DFT results

r2SCAN+D3(BJ) gives MoNbS4 (Pmmn) a cell volume (Z = 2) of 224.1 Å³. r2SCAN+rVV10 gives Zr2SbSe2 (R-3m) a cell volume (hexagonal axes, Z = 3) of 381.9 Å³ and a volume per atom of 25.46 Å³. DFT-r2SCAN predicts that WNi (P4/mmm) has a cell volume of 26.26 Å³ and a number of atoms in the cell of 2. DFT-r2SCAN predicts that RuNiZnGa (F-43m) has a cell volume (Z = 4) of 201.7 Å³ and a volume per atom of 12.60 Å³. r2SCAN+U predicts that Fe2O(PO4) (P4122) has a cell volume of 360.3 Å³ and a number of formula units Z of 4. DFT-r2SCAN predicts that La8Ti2Nb2W12O51 (P-3) has a cell volume of 993.8 Å³, a number of formula units Z of 1 and a volume per atom of 13.25 Å³. PET-OMAD-S (machine-learned potential) gives NaIr3B (P6/mmm) a cell volume (10 atoms) of 139.6 Å³. MACE-MPA-0 (machine-learned potential) gives LiNiSi2 (Cmcm) (remark: doubtful: it relaxed to a cell whose proportions differ from the given one's by over 8%) a cell volume (16 atoms) of 233.7 Å³. MACE-MPA-0 (machine-learned potential) gives LaY3Ag2 (P4/mmm) a cell volume of 167.0 Å³ and a number of formula units Z of 1. DFT-PBEsol gives MoGa (Pnma) a cell volume of 120.1 Å³ and a number of formula units Z of 4. DFT-r2SCAN gives Pd2CuGa6 (P-3m1) a cell volume of 151.0 Å³, a number of atoms in the cell of 9 and a volume per atom of 16.78 Å³. vdW-DF3-opt2 predicts that CsYZnSe3 (Cmcm) has a cell volume of 706.1 Å³, a number of formula units Z of 4 and a volume per atom of 29.42 Å³.